DFT results

Formula & Symmetry & Functional & Result \\
\hline
NiSi$_{2}$P$_{3}$ & Imm2, No. 44 & DFT-r2SCAN & mean net atomic charge of Ni from Bader analysis 0.13 e; mean net atomic charge of Si from Bader analysis 2.02 e; mean net atomic charge of P from Bader analysis -1.39 e \\
Ga$_{4}$Ni$_{4}$Ca & P4$_{2}$/nmc, No. 137 & DFT-r2SCAN & mean net atomic charge of Ca from Bader analysis 1.40 e; mean net atomic charge of Ni from Bader analysis -0.41 e; mean net atomic charge of Ga from Bader analysis 0.06 e \\